| formula | symmetry | theory | V/N [Å3/atom] |
|---|---|---|---|
| LuNbO4 | F-43m, no. 216 | BEEF-vdW | 31.7 |